## Cu3Ga3Hf2Ti (Amm2)
r2SCAN results
unit-cell volume: 276.0 Å³
number of atoms in the cell: 18

## NbO5Ta (Imma)
MACE-MPA-0 (machine-learned potential) results
unit-cell volume: 401.4 Å³
number of formula units Z: 4